Mg₄As₂O (I4/mmm); DFT-r2SCAN; optical dielectric constant 7.84; ionic dielectric constant 19.7; refraction index 2.80; birefringence magnitude 0.011; below-gap reflectance 0.224; electronic part of the polarisability (αel) 19.1 Å³ per formula unit
SrZn2WN4 (I-42m); DFT-r2SCAN; average Bader charge of Sr 1.53 e; average Bader charge of Zn 1.11 e; average Bader charge of W 2.45 e; average Bader charge of N -1.55 e
B2 NiMn (Pm-3m); PBEsol+DMFT; maximum long-time d-shell magnetic moment in the paramagnetic phase 3.639 μB; highest instantaneous on-site magnetic moment of the d electrons 3.770 μB
Mg₂NiIr₅B₂ (P4/mbm); DFT-r2SCAN; E_form -0.43 eV atom⁻¹
NbWGe₄ (110) surface (C2/m), 6.2 Å film; DFT (LDA) (remark: doubtful: it includes the strain energy of another functional's geometry); specific surface energy 2.00 J m⁻²
CaY₄Zn₅ (P4/mmm); DFT-r2SCAN; unscreened Drude plasma energy 3.83 eV; minimum unscreened ħω_p over polarizations 3.23 eV; lowest plasmon frequency 12.75 eV; percentage of solar radiation absorbed by an opaque slab 46 %; visible transmittance T_vis at a film thickness of 10 nm 29 %; hyperbolic bandwidth 0.00 eV
ordered LiAuSe₀.₅S₀.₅ (C2/m), +0.5% biaxial strain in the (010) plane; DFT-HSE06; crystallographic density Dx 5.966 g cm⁻³; mean distance to the closest neighbouring atom 2.403 Å; minimum first-shell coordination distance d_min of Li 2.438 Å; maximum distance from Li to its first-shell neighbors 3.173 Å; (010) out-of-plane strain -0.464 %
Ti₄CSb (C2/c); DFT-r2SCAN; Ti 3d PDOS per atom integrated over occupied states 2.9; titanium 3d band centre (filled states only, Fermi level at zero) -1.64 eV; C 2p PDOS per atom integrated over occupied states 3.4; carbon 2p band centre (filled states only, Fermi level at zero) -3.62 eV; Sb 5s PDOS per atom integrated over occupied states 1.6; antimony 5s band centre (filled states only, Fermi level at zero) -10.31 eV
TiCr₂B₄ (Immm); DFT-r2SCAN; ħω_p 2.84 eV; root-mean-square Fermi velocity 2.29 ×10⁵ m/s; λ × ρ0 15.3 ×10⁻¹⁶ Ω m²; minimum plasma energy ħω_p 2.59 eV; plasma frequency along the direction where it is highest 3.24 eV; resistivity scaling figure of merit ρλ for the best axis 12.1 ×10⁻¹⁶ Ω m²
tetragonal MoGe₂; DFT-r2SCAN; hyperbolic bandwidth 0.00 eV; average interband ε₂ between 800 and 2500 nm 5.6
Mg₅Zn₆ (Cmmm); DFT-r2SCAN; zinc 3d density of states at the Fermi energy per eV per zinc atom 0.004
ScAu₄Zn₃ (P4/mmm); DFT-r2SCAN; E_form -0.41 eV atom⁻¹
Th3Pt4 (R-3); DFT-r2SCAN; C15 -5.2 GPa
SrZn2F6 (C2/m), (110) surface, ending in F over F and Zn, from the bulk band edges; DFT-HSE06; E_vac − E_CBM 2.31 eV
BaCu₆P₂ (P4/mmm); DFT-r2SCAN; average interband ε₂ between 800 and 2500 nm 13
Ti₇TaN₈ (Fm3̄m); DFT-r2SCAN; volumetric expansion from zero-point vibrations relative to the static lattice 0.73 % of volume; mean atomic volume Vat (T = 300 K) 9.75 Å3/atom; density at 300 K 6.69 g cm⁻³; static-lattice bulk modulus 300 GPa; 0 K bulk modulus 292 GPa; 300 K bulk modulus 288 GPa
NiSO₄ (P2₁/m), at 300 K; r²SCAN+U+rVV10; a-axis κph within one 100 nm crystallite 7.2 W/mK; b-axis lattice thermal conductivity of a single 100 nm grain 4.9 W/mK; lattice contribution to the thermal conductivity along c within one grain of size 100 nm 1.5 W/mK
ordered MoSe₁.₇₅S₀.₂₅ (R3m), sheet, 2 layers; HSE06+D3; energy of cleavage 0.36 J m⁻²
Sr₇Ru₂O₁₂ (P2₁2₁2); DFT-r2SCAN; bulk modulus 103 GPa
ordered Sr₀.₇₅Ca₀.₂₅SnO₃ (Pm), electrons; r²SCAN + SOC; thermoelectric power at 900 K and a carrier density of 1e+18 cm⁻³ -513 μV K⁻¹; thermoelectric power at 900 K and a carrier density of 1e+19 cm⁻³ -317 μV K⁻¹; thermoelectric power at 900 K and a carrier density of 1e+20 cm⁻³ -139 μV K⁻¹
columbite MnNb₂O₆; harmonic phonons (r²SCAN, with PBEsol+U's Born charges); lowest Γ-point optical phonon frequency (r2SCAN, negative if imaginary) 68 cm⁻¹; maximum Γ-point phonon frequency ω_max (r²SCAN, no non-analytic term correction) 838 cm⁻¹; lowest r2SCAN vibrational frequency among modes that double the unit cell (negative for an imaginary mode) 39 cm⁻¹; largest imaginary phonon frequency (r2SCAN, given as negative, 0 if none) 0 cm⁻¹; r²SCAN maximum phonon frequency ω_max 843 cm⁻¹; average phonon frequency ⟨ω⟩ calculated with r2SCAN 366 cm⁻¹
Au₂HgSnTe₄ (I4̄2m); DFT-PBEsol; min. optical phonon freq. at Γ (imag. as negative) 20.04 cm⁻¹
Sr₃Co₃O₈ (Cm); r²SCAN+U shifted to the HSE06 gap; theoretical optical absorption onset relative to Eg 0.45 eV; direct absorption coefficient at 589 nm 20 per μm; maximum theoretical PV efficiency for a 0.5-micrometer-thick absorber (direct absorption only) 18.4 %
YFeCoB₂ (I4̄m2); DFT-r2SCAN; magnetization M 0.00 Bohr magnetons per atom
Mo₃P (I4̄2m); DFT-r2SCAN; electron-phonon coupling parameter λep 0.94; relative contribution of the three lowest phonon branches to λ 15 %; SC transition temperature (Tc) 11 K; anisotropic superconducting transition temperature 12 K; McMillan superconducting critical temperature 12 K; Allen-Dynes superconducting critical temperature 12 K [measured: superconducting temperature 5.31 K]
BaTiN₂ (P4/nmm), on the lattice of BaHfN2; sX-LDA; theoretical lowest direct bandgap 1.963 eV
BaCu(SeO₃)₂ (C2/c); DFT-r2SCAN; barium phonon band centre 91 cm⁻¹; copper phonon band centre 211 cm⁻¹; selenium phonon band centre 249 cm⁻¹; oxygen phonon band centre 420 cm⁻¹
AtCl₃ (Cmc2₁); HSE06+D3 (remark: doubtful: it relaxed to a cell whose proportions differ from the given one's by over 8%); theoretical bandgap energy 2.50 eV
Hf₃Si₂ (100) surface (P4/mbm), 14.0 Å film; DFT-HSE06; theoretical bandgap energy 0.00 eV
Cd₃₂SnSe₂₃S₈ (Cm), no spin; HSEsol; E_form -0.67 eV atom⁻¹
ZrTaGa₂ (Pnma); DFT-r2SCAN; average Bader charge of Zr 1.35 e; average Bader charge of Ta 0.19 e; average Bader charge of Ga -0.77 e
lisiguangite (BiCuPtS₃); DFT-HSE06; theoretical bandgap energy 1.28 eV